[DFT-r2SCAN] In4AgIr in I4/mcm: hyperbolic bandwidth = 0.00 eV, mean ε2 over 800–2500 nm (interband only, no Drude term) = 45
[DFT-r2SCAN] orthorhombic copper(II) sulphide in Cmcm: hyperbolic bandwidth = 1.00 eV, mean ε2 over 800–2500 nm (interband only, no Drude term) = 4.0